We ran r2SCAN+rVV10 on GaNiSbS₄ (space group Pmc2₁, #26) and found that its total magnetic moment is 0.00 μB/formula unit.

When iron oxide (Fe₄O₅) (space group Cmcm, #63) is calculated with rev-vdW-DF2 (remark: not the ground state), the total magnetic moment is 15.12 μB/formula unit.

We ran HSE12s on rubidium lithium titanium chloride (Rb₂LiTiCl₆) (space group P-3m1, #164) (remark: another spin order may be lower) and found that its total magnetic moment is 1.0 μB/formula unit.

We ran LDA on Eu₂O₂S (space group P-3m1, #164) and found that its total magnetic moment is 12.0 μB/formula unit.

We ran r²SCAN on Li3BiO4 (space group Pnma) and found that its total magnetic moment is 0.00 μB/formula unit.

When cesium uranium neptunium sulfide (Cs₄U₃NpS₁₂) (space group Im-3m, #229) is calculated with r2SCAN+rVV10, the total magnetic moment is 1.0 μB/formula unit.

When YCuAsI (space group P-3m1) is calculated with HSE06, the total magnetic moment is 0.00 μB/formula unit.

When Mn₂AlPt intermetallic (space group P4/mmm, #123) is calculated with r²SCAN (remark: not the ground state), the total magnetic moment is 7.38 μB/formula unit.

We ran PBE0 on geikielite (magnesium titanate) (space group R-3, #148) and found that its total magnetic moment is 0.00 μB/formula unit.

We ran r²SCAN on La2CoVO6 (space group P21/c) and found that its total magnetic moment is 4.0 μB/formula unit.

When cubic zirconium oxysulfide is calculated with r²SCAN, the total magnetic moment is 0.00 μB/formula unit.

When Ga₁₄InSbO₂₄ (space group P1, #1) is calculated with r2SCANh, the total magnetic moment is 0.00 μB/formula unit.

When Ti₄NbCo₅ intermetallic (space group P4/mmm, #123) is calculated with GGA-PBEsol (remark: the magnetic order is undecided), the total magnetic moment is 0.00 μB/formula unit.

When rutile titanium dioxide (space group P4₂/mnm, #136) is calculated with r2SCAN+U, the total magnetic moment is 0.00 μB/formula unit.

We ran r²SCAN on neodymium copper oxide (NdCuO₃) (space group C2/m, #12) (remark: 4f moments left out) and found that its total magnetic moment is 0.00 μB/formula unit.

We ran r²SCAN on ScCuSn intermetallic (space group P6₃mc, #186) and found that its total magnetic moment is 0.00 μB/formula unit.